DFT results

At the PBE level, Ga$_3$P$_2$Sb (space group #119) shows a hole mass (harmonic mean over directions) of 0.083 m_e.